1. Ru2MgGe (Cmcm): r2SCAN unsigned quadrupole coupling constant (QCC) of Ru 18.4 MHz, highest nuclear quadrupole resonance frequency of ruthenium 5.14 MHz, germanium electric field gradient (Vzz) 9.10 ×10²¹ V/m², germanium electric field gradient (EFG) asymmetry parameter 0.91, unsigned quadrupole coupling constant (QCC) of Ge 43.1 MHz, highest nuclear quadrupole resonance frequency of germanium 6.68 MHz
2. InCdMgCuSe4 (Pc): r2SCAN+rVV10 magnetization M 0.00 μ_B/atom